Computed values

At the r²SCAN level, In1 Pt2 Sn3 Sr2 (Cm) shows a cell volume (Z = 2) of 399.6 Å³. At the PET-OMAD-S (machine-learned potential) level, Cu3 Rb1 Se2 (P-3m1) shows a cell volume (Z = 1) of 158.9 Å³. At the PET-MAD-S 1.6 (machine-learned potential) level, Cu1 In1 S1 Te1 (Cc) shows a cell volume of 405.4 Å³, a number of formula units Z of 4 and a volume per atom of 25.34 Å³. According to GGA-PBEsol, Ni2Be3Si (P-3m1) has a cell volume (6 atoms) of 55.32 Å³. At the EAM (force field) level, A15 Ta₃Au shows a cell volume of 151.6 Å³ and a number of atoms in the cell of 8. According to MS-PBEl, PtGe (P213) has a cell volume of 128.5 Å³, a number of formula units Z of 4 and a volume per atom of 16.06 Å³. At the PET-OMat-S (machine-learned potential) level, In4SeS3 (Pm) (remark: doubtful: it relaxed to a cell whose proportions differ from the given one's by over 8%) shows a cell volume of 217.9 Å³, a number of formula units Z of 1 and a volume per atom of 27.23 Å³. At the LDA level, Ge1 Li2 S3 (Imm2) shows a cell volume of 227.7 Å³ and a number of atoms in the cell of 12. At the HSE level, Li1 O6 Si2 Ti1 (C2/c) shows a cell volume (40 atoms) of 428.5 Å³. At the SCAN+rVV10 level, B1 Hf4 N4 Sn1 (I4/m) shows a cell volume of 245.6 Å³, a number of formula units Z of 2 and a volume per atom of 12.28 Å³. At the r2SCAN+U level, Co1 Cs2 F6 K1 (Immm) shows a cell volume (Z = 2) of 364.6 Å³. According to r2SCAN+D3(BJ), Ge3 N8 Si2 Sn1 (Pm) has a cell volume of 171.6 Å³, a number of formula units Z of 1 and a volume per atom of 12.26 Å³. At the r²SCAN level, B3Al4As6P (Imm2) shows a cell volume (28 atoms) of 515.0 Å³. According to r²SCAN, Cs1 Ge4 Ir4 Th1 (P4/nmm) has a cell volume of 437.4 Å³, a number of atoms in the cell of 20 and a volume per atom of 21.87 Å³. At the r2SCAN+rVV10 level, Bi2 Ca1 In4 (P2₁/c) shows a cell volume (14 atoms) of 415.2 Å³ and a volume per atom of 29.66 Å³. According to GGA-PBEsol, Br1 Cs3 I2 (P4/mmm) has a cell volume of 260.1 Å³ and a number of formula units Z of 1. At the r2SCAN+rVV10 level, Ba2 S3 Sr1 (P-3m1) shows a cell volume of 184.6 Å³ and a number of atoms in the cell of 6. According to r²SCAN, Al2 Fe3 V3 (R3m) has a cell volume (hexagonal axes, Z = 3) of 289.9 Å³ and a volume per atom of 12.08 Å³. According to optB88-vdW, CdI2-type ZrSe₂ has a cell volume (Z = 1) of 77.38 Å³ and a volume per atom of 25.79 Å³. According to GGA-PBEsol, Al12 Mo1 Ta1 Ti2 (P4/mmm) has a cell volume of 245.4 Å³ and a number of atoms in the cell of 16. At the r2SCAN+U+rVV10 level, Co2 Hf1 O6 Sn1 (Pmn2₁) shows a cell volume (40 atoms) of 478.8 Å³. At the GGA-PBEsol level, hcp Re (P6₃/mmc) shows a cell volume of 29.11 Å³ and a number of atoms in the cell of 2. According to r²SCAN, SnSbF6 (Fm-3m) has a cell volume (Z = 4) of 649.9 Å³ and a volume per atom of 20.31 Å³. According to r²SCAN, Si5 Sn3 (R3m) has a cell volume (hexagonal axes) of 604.2 Å³ and a number of formula units Z of 3. At the r²SCAN level, La1 Li2 Sn1 (Fm-3m) shows a cell volume (16 atoms) of 348.4 Å³. At the GGA-PBEsol level, Ag1 Bi2 Sb1 (Pmmm) shows a cell volume of 112.4 Å³, a number of atoms in the cell of 4 and a volume per atom of 28.09 Å³. At the r²SCAN level, B9 Li9 Mg1 (P-6m2) shows a cell volume (Z = 1) of 197.0 Å³ and a volume per atom of 10.37 Å³. At the r2SCAN+rVV10 level, MoAl4 (Cm) shows a cell volume of 472.5 Å³ and a number of formula units Z of 6. At the rVV10 level, MoNbSe2Te2 (P3m1) shows a cell volume (6 atoms) of 147.3 Å³. According to r²SCAN, Sr2RuIO6 (P-1) has a cell volume of 934.2 Å³, a number of formula units Z of 6 and a volume per atom of 15.57 Å³. At the HSE06+D3 level, C4H10N4Se2 (P21/c) shows a cell volume (Z = 2) of 421.5 Å³. According to vdW-DF2, Al3 Pt2 (P-3m1) has a cell volume (Z = 1) of 86.85 Å³.